Computed values

compound; space group; functional; result
Nb3MnRu4; Pmmm; DFT (r2SCAN); "states at the Fermi level per eV per atom of its element (Nb 4d) 0.56; states at the Fermi level per eV per atom of its element (Mn 3d) 0.17; states at the Fermi level per eV per atom of its element (Ru 4d) 0.40"
Sr3Pd2Ga3; Cmcm, No. 63; DFT (r2SCAN); "states at the Fermi level per eV per atom of its element (Sr 4d) 0.34; states at the Fermi level per eV per atom of its element (Pd 4d) 0.17; states at the Fermi level per eV per atom of its element (Ga 4s) 0.037; states at the Fermi level per eV per atom of its element (Ga 4p) 0.65"
BaNiIrGe2; I-4m2; DFT (r2SCAN); "states at the Fermi level per eV per atom of its element (Ba 5d) 0.46; states at the Fermi level per eV per atom of its element (Ni 3d) 0.52; states at the Fermi level per eV per atom of its element (Ir 5d) 0.48; states at the Fermi level per eV per atom of its element (Ge 4s) 0.031; states at the Fermi level per eV per atom of its element (Ge 4p) 0.34"
LaYNiPt; Amm2, No. 38; DFT (r2SCAN); "states at the Fermi level per eV per atom of its element (La 5d) 0.84; states at the Fermi level per eV per atom of its element (La 4f) 0.095; states at the Fermi level per eV per atom of its element (Y 4d) 0.84; states at the Fermi level per eV per atom of its element (Ni 3d) 0.29; states at the Fermi level per eV per atom of its element (Pt 5d) 0.13"
La2Ir4InAs3; P-4m2, No. 115; DFT (r2SCAN); states at the Fermi level per eV per atom of its element (As 4p) 0.28
Ni3Au2Sn2; R-3m; DFT (r2SCAN); "states at the Fermi level per eV per atom of its element (Ni 3d) 0.56; states at the Fermi level per eV per atom of its element (Au 5d) 0.11; states at the Fermi level per eV per atom of its element (Sn 5s) 0.069; states at the Fermi level per eV per atom of its element (Sn 5p) 0.35"
SrLaAuSn; F-43m, No. 216; DFT (r2SCAN); "states at the Fermi level per eV per atom of its element (Sr 4d) 0.029; states at the Fermi level per eV per atom of its element (La 5d) 0.074; states at the Fermi level per eV per atom of its element (La 4f) 0.013; states at the Fermi level per eV per atom of its element (Au 5d) 0.003; states at the Fermi level per eV per atom of its element (Sn 5s) 0.005; states at the Fermi level per eV per atom of its element (Sn 5p) 0.022"
Sr3Ag3Zn8; Immm, No. 71; DFT (r2SCAN); "states at the Fermi level per eV per atom of its element (Sr 4d) 0.79; states at the Fermi level per eV per atom of its element (Ag 4d) 0.032; states at the Fermi level per eV per atom of its element (Zn 3d) 0.006"
Y2IrCu; P21/m, No. 11; DFT (r2SCAN); "states at the Fermi level per eV per atom of its element (Y 4d) 0.94; states at the Fermi level per eV per atom of its element (Ir 5d) 0.33; states at the Fermi level per eV per atom of its element (Cu 3d) 0.080"
V2MnRh; P4/mmm; DFT (r2SCAN); "states at the Fermi level per eV per atom of its element (V 3d) 0.86; states at the Fermi level per eV per atom of its element (Mn 3d) 0.54; states at the Fermi level per eV per atom of its element (Rh 4d) 0.53"
BaAuGa2Ge; I4mm, No. 107; DFT (r2SCAN); "states at the Fermi level per eV per atom of its element (Ba 5d) 0.36; states at the Fermi level per eV per atom of its element (Au 5d) 0.085; states at the Fermi level per eV per atom of its element (Ga 4s) 0.076; states at the Fermi level per eV per atom of its element (Ga 4p) 0.32; states at the Fermi level per eV per atom of its element (Ge 4s) 0.017; states at the Fermi level per eV per atom of its element (Ge 4p) 0.29"
PdPtGa4; P4/mmm, No. 123; DFT (r2SCAN); "states at the Fermi level per eV per atom of its element (Pd 4d) 0.18; states at the Fermi level per eV per atom of its element (Pt 5d) 0.23; states at the Fermi level per eV per atom of its element (Ga 4s) 0.073; states at the Fermi level per eV per atom of its element (Ga 4p) 0.32"
Ca3In2Ge4; C2/m; DFT (r2SCAN); "states at the Fermi level per eV per atom of its element (Ca 3d) 0.079; states at the Fermi level per eV per atom of its element (In 5s) 0.046; states at the Fermi level per eV per atom of its element (In 5p) 0.049; states at the Fermi level per eV per atom of its element (Ge 4s) 0.018; states at the Fermi level per eV per atom of its element (Ge 4p) 0.11"
Sc4C; P-3m1, No. 164; DFT (r2SCAN); "states at the Fermi level per eV per atom of its element (Sc 3d) 0.65; states at the Fermi level per eV per atom of its element (C 2p) 0.019"
MgPd2Bi; Fm-3m, No. 225; DFT (r2SCAN); "states at the Fermi level per eV per atom of its element (Pd 4d) 0.19; states at the Fermi level per eV per atom of its element (Bi 6s) 0.087; states at the Fermi level per eV per atom of its element (Bi 6p) 0.47"
Y5ZrIr6; Immm, No. 71; DFT (r2SCAN); "states at the Fermi level per eV per atom of its element (Y 4d) 0.17; states at the Fermi level per eV per atom of its element (Zr 4d) 0.26; states at the Fermi level per eV per atom of its element (Ir 5d) 0.42"